Simulation summary

the cerium indium germanide Ce2InGe2 (space group P4/mbm) was studied in r²SCAN, where its E_hull equals 0.0 meV per atom, its energy of cohesion equals 4.41 eV atom⁻¹, its total density of states (TDOS) at E_F equals 0.56 per eV per atom, its bare linear specific-heat coefficient γ_b equals 6.60 mJ/(mol K²) and its ρ_calc equals 7.15 g/cm³.
Within r²SCAN, the tungsten silicide W2Si (space group I4/mcm) is found to have an E_hull of 21 meV per atom, an energy of cohesion of 7.00 eV atom⁻¹, a total density of states (TDOS) at E_F of 0.54 per eV per atom, a bare linear specific-heat coefficient γ_b of 3.81 mJ/(mol K²), a ρ_calc of 15.2 g/cm³ and a DFT+SOC formation energy of -0.117 eV atom⁻¹.
Nb5Se2S2 (space group C2/m) was studied in r²SCAN, where its E_hull equals 17 meV per atom, its energy of cohesion equals 5.71 eV atom⁻¹, its total density of states (TDOS) at E_F equals 0.52 per eV per atom, its bare linear specific-heat coefficient γ_b equals 10.98 mJ/(mol K²) and its ρ_calc equals 7.02 g/cm³.
Within r²SCAN+rVV10, the niobium selenide Nb3Se2 (space group I4/mmm) is found to have an E_hull of 22 meV per atom, an energy of cohesion of 5.87 eV atom⁻¹, a total density of states (TDOS) at E_F of 0.37 per eV per atom, a bare linear specific-heat coefficient γ_b of 4.40 mJ/(mol K²) and a ρ_calc of 7.42 g/cm³.
Within r²SCAN, the strontium nickel silicide Sr2Ni3Si2 (space group Pmma) is found to have an E_hull of 63 meV per atom, an energy of cohesion of 4.30 eV atom⁻¹, a total density of states (TDOS) at E_F of 0.62 per eV per atom, a bare linear specific-heat coefficient γ_b of 10.22 mJ/(mol K²) and a ρ_calc of 5.09 g/cm³.
the hafnium titanium platinum nitride HfTi2PtN (space group P4/mmm) was studied in r²SCAN, where its E_hull equals 55 meV per atom, its energy of cohesion equals 6.56 eV atom⁻¹, its total density of states (TDOS) at E_F equals 0.49 per eV per atom, its bare linear specific-heat coefficient γ_b equals 5.80 mJ/(mol K²), its ρ_calc equals 11 g/cm³ and its DFT+SOC formation energy equals -1.318 eV atom⁻¹.
Within r²SCAN, the Sc-Hf-Pd compound ScHfPd6 (space group P4/mmm) is found to have an E_hull of 0.0 meV per atom, an energy of cohesion of 5.27 eV atom⁻¹, a total density of states (TDOS) at E_F of 0.24 per eV per atom, a bare linear specific-heat coefficient γ_b of 4.48 mJ/(mol K²), a ρ_calc of 11.38 g/cm³ and a DFT+SOC formation energy of -0.893 eV atom⁻¹.
Sr3In (space group Immm) was studied in r²SCAN, where its E_hull equals 93 meV per atom, its energy of cohesion equals 2.20 eV atom⁻¹, its total density of states (TDOS) at E_F equals 0.67 per eV per atom, its bare linear specific-heat coefficient γ_b equals 6.36 mJ/(mol K²) and its ρ_calc equals 3.59 g/cm³.
Within r²SCAN, the Sc-Cu-Ag-Zn compound ScCuAgZn (space group F-43m) is found to have an E_hull of 87 meV per atom, an energy of cohesion of 3.27 eV atom⁻¹, a total density of states (TDOS) at E_F of 0.57 per eV per atom, a bare linear specific-heat coefficient γ_b of 5.36 mJ/(mol K²) and a ρ_calc of 7.32 g/cm³.
Hf4C2Se (space group R-3m) was studied in r²SCAN, where its E_hull equals 51 meV per atom, its energy of cohesion equals 7.20 eV atom⁻¹, its total density of states (TDOS) at E_F equals 0.28 per eV per atom, its bare linear specific-heat coefficient γ_b equals 4.55 mJ/(mol K²), its ρ_calc equals 11.98 g/cm³ and its DFT+SOC formation energy equals -1.026 eV atom⁻¹.
Within r²SCAN, Mn3Pt4Zn (space group Pmmm) is found to have an E_hull of 12 meV per atom, an energy of cohesion of 4.95 eV atom⁻¹, a total density of states (TDOS) at E_F of 0.16 per eV per atom, a bare linear specific-heat coefficient γ_b of 3.12 mJ/(mol K²), a ρ_calc of 14.35 g/cm³ and a DFT+SOC formation energy of -0.693 eV atom⁻¹.
Within r²SCAN, the Mo-Fe-Cu compound MoFe4Cu (space group F-43m) is found to have an E_hull of 219 meV per atom, an energy of cohesion of 4.48 eV atom⁻¹, a total density of states (TDOS) at E_F of 0.37 per eV per atom, a bare linear specific-heat coefficient γ_b of 5.22 mJ/(mol K²) and a ρ_calc of 8.66 g/cm³.
Within r²SCAN, the yttrium rhodium platinum boride Y2Rh4PtB4 (space group Fmmm) is found to have an E_hull of 54 meV per atom, an energy of cohesion of 6.26 eV atom⁻¹, a total density of states (TDOS) at E_F of 0.35 per eV per atom, a bare linear specific-heat coefficient γ_b of 9.0 mJ/(mol K²), a ρ_calc of 9.14 g/cm³ and a DFT+SOC formation energy of -0.766 eV atom⁻¹.
the strontium nickel germanide SrNi4Ge6 (space group I-42m) was studied in r²SCAN, where its E_hull equals 122 meV per atom, its energy of cohesion equals 4.20 eV atom⁻¹, its total density of states (TDOS) at E_F equals 0.47 per eV per atom, its bare linear specific-heat coefficient γ_b equals 12.1 mJ/(mol K²) and its ρ_calc equals 7.10 g/cm³.
Within r²SCAN, Hf4Co2Zn5 (space group P2/m) is found to have an E_hull of 87 meV per atom, an energy of cohesion of 4.07 eV atom⁻¹, a total density of states (TDOS) at E_F of 0.56 per eV per atom, a bare linear specific-heat coefficient γ_b of 14.4 mJ/(mol K²), a ρ_calc of 10.55 g/cm³ and a DFT+SOC formation energy of -0.232 eV atom⁻¹.
the plutonium osmium silicide Pu2Os3Si (space group R-3m) was studied in r²SCAN, where its E_hull equals 46 meV per atom, its energy of cohesion equals 6.26 eV atom⁻¹, its total density of states (TDOS) at E_F equals 1.51 per eV per atom, its bare linear specific-heat coefficient γ_b equals 21.36 mJ/(mol K²), its ρ_calc equals 17.23 g/cm³ and its DFT+SOC formation energy equals -0.407 eV atom⁻¹.
Within r²SCAN, the Sr-Ca compound Sr6Ca7 (space group R-3m) is found to have an E_hull of 7 meV per atom, an energy of cohesion of 1.95 eV atom⁻¹, a total density of states (TDOS) at E_F of 0.59 per eV per atom, a bare linear specific-heat coefficient γ_b of 18.1 mJ/(mol K²) and a ρ_calc of 2.04 g/cm³.
the Fe-Rh-Ir compound FeRhIr2 (space group Pmm2) was studied in r²SCAN, where its E_hull equals 53 meV per atom, its energy of cohesion equals 6.16 eV atom⁻¹, its total density of states (TDOS) at E_F equals 0.92 per eV per atom, its bare linear specific-heat coefficient γ_b equals 8.64 mJ/(mol K²), its ρ_calc equals 16.5 g/cm³ and its DFT+SOC formation energy equals -0.082 eV atom⁻¹.
Within r²SCAN, the Y-Pd-Cu-Zn compound Y2Pd5Cu2Zn (space group P4/mbm) is found to have an E_hull of 51 meV per atom, an energy of cohesion of 4.44 eV atom⁻¹, a total density of states (TDOS) at E_F of 0.36 per eV per atom, a bare linear specific-heat coefficient γ_b of 8.5 mJ/(mol K²) and a ρ_calc of 9.06 g/cm³.
the hafnium iridium silicide Hf2IrSi2 (space group Immm) was studied in r²SCAN, where its E_hull equals 45 meV per atom, its energy of cohesion equals 6.83 eV atom⁻¹, its total density of states (TDOS) at E_F equals 0.52 per eV per atom, its bare linear specific-heat coefficient γ_b equals 6.10 mJ/(mol K²), its ρ_calc equals 12.39 g/cm³ and its DFT+SOC formation energy equals -0.996 eV atom⁻¹.
Mg3Ni2Sn (space group Fd-3m) was studied in r²SCAN, where its E_hull equals 0.0 meV per atom, its energy of cohesion equals 3.17 eV atom⁻¹, its total density of states (TDOS) at E_F equals 0.48 per eV per atom, its bare linear specific-heat coefficient γ_b equals 6.84 mJ/(mol K²), its ρ_calc equals 5.05 g/cm³ and its DFT+SOC formation energy equals -0.218 eV atom⁻¹.
Within r²SCAN, the niobium oxide NbO2 (space group P2/c) is found to have an E_hull of 78 meV per atom, a total density of states (TDOS) at E_F of 0.18 per eV per atom, a bare linear specific-heat coefficient γ_b of 1.29 mJ/(mol K²) and a ρ_calc of 5.95 g/cm³. As measured, NbO2 (I41/a) has a density of 5.9 g/cm³ (single crystal, 293 K).
Within r²SCAN, Ca3Ag4 (space group R-3) is found to have an E_hull of 32 meV per atom, an energy of cohesion of 2.80 eV atom⁻¹, a total density of states (TDOS) at E_F of 0.41 per eV per atom, a bare linear specific-heat coefficient γ_b of 6.86 mJ/(mol K²) and a ρ_calc of 5.38 g/cm³.
Within r²SCAN, TaMn2Al5 (space group I4/mmm) is found to have an E_hull of 38 meV per atom, an energy of cohesion of 4.36 eV atom⁻¹, a total density of states (TDOS) at E_F of 0.51 per eV per atom, a bare linear specific-heat coefficient γ_b of 9.60 mJ/(mol K²), a ρ_calc of 6.09 g/cm³ and a DFT+SOC formation energy of -0.307 eV atom⁻¹.
the Y-Ru-Au-Ga compound Y2RuAuGa4 (space group Amm2) was studied in r²SCAN, where its E_hull equals 79 meV per atom, its energy of cohesion equals 4.33 eV atom⁻¹, its total density of states (TDOS) at E_F equals 0.55 per eV per atom, its bare linear specific-heat coefficient γ_b equals 10.32 mJ/(mol K²), its ρ_calc equals 8.39 g/cm³ and its DFT+SOC formation energy equals -0.679 eV atom⁻¹.
Within r²SCAN, the V-Ni compound V5Ni (space group Cmmm) is found to have an E_hull of 47 meV per atom, an energy of cohesion of 4.74 eV atom⁻¹, a total density of states (TDOS) at E_F of 1.05 per eV per atom, a bare linear specific-heat coefficient γ_b of 14.82 mJ/(mol K²) and a ρ_calc of 6.81 g/cm³.
NiPdPt2 (space group R-3m) was studied in r²SCAN, where its E_hull equals 0.0 meV per atom, its energy of cohesion equals 5.15 eV atom⁻¹, its total density of states (TDOS) at E_F equals 0.58 per eV per atom, its bare linear specific-heat coefficient γ_b equals 5.48 mJ/(mol K²), its ρ_calc equals 16.13 g/cm³ and its DFT+SOC formation energy equals -0.115 eV atom⁻¹.
Within r²SCAN, Sc5SiTe4 (space group I4/m) is found to have an E_hull of 23 meV per atom, an energy of cohesion of 4.63 eV atom⁻¹, a total density of states (TDOS) at E_F of 0.43 per eV per atom, a bare linear specific-heat coefficient γ_b of 10.2 mJ/(mol K²), a ρ_calc of 5.14 g/cm³ and a DFT+SOC formation energy of -1.236 eV atom⁻¹.
Within r²SCAN, the Nb-Rh-Pt compound NbRh4Pt4 (space group I4/mmm) is found to have an E_hull of 0.0 meV per atom, an energy of cohesion of 6.04 eV atom⁻¹, a total density of states (TDOS) at E_F of 0.79 per eV per atom, a bare linear specific-heat coefficient γ_b of 16.83 mJ/(mol K²), a ρ_calc of 16.09 g/cm³ and a DFT+SOC formation energy of -0.372 eV atom⁻¹.
Within r²SCAN, the Sr-Ca-Mg-Ag compound SrCa2MgAg4 (space group R-3m) is found to have an E_hull of 69 meV per atom, an energy of cohesion of 2.61 eV atom⁻¹, a total density of states (TDOS) at E_F of 0.56 per eV per atom, a bare linear specific-heat coefficient γ_b of 10.48 mJ/(mol K²) and a ρ_calc of 5.19 g/cm³.
Zr12AgAl3 (space group P4/mmm) was studied in r²SCAN, where its E_hull equals 26 meV per atom, its energy of cohesion equals 5.35 eV atom⁻¹, its total density of states (TDOS) at E_F equals 0.91 per eV per atom, its bare linear specific-heat coefficient γ_b equals 34.2 mJ/(mol K²) and its ρ_calc equals 6.33 g/cm³.
Within r²SCAN, the lanthanum rhodium gold nitride La5RhAu2N (space group Cmc2_1) is found to have an E_hull of 25 meV per atom, an energy of cohesion of 5.01 eV atom⁻¹, a total density of states (TDOS) at E_F of 0.61 per eV per atom, a bare linear specific-heat coefficient γ_b of 13.05 mJ/(mol K²), a ρ_calc of 7.98 g/cm³ and a DFT+SOC formation energy of -0.938 eV atom⁻¹.